crystal, symmetry, system, functional, unit cell dimension a [Å], cell length b [Å], lattice constant c [Å], average bond length at the dopant site (4 nearest neighbors) [Å], lattice volume change on a per-atom basis [%]
Mg2PN3, Cmc21, "Nb substitutional on Mg, 1 in 12", HSE06 hybrid DFT, 9.818, 5.649, 4.707, 2.225, 1.230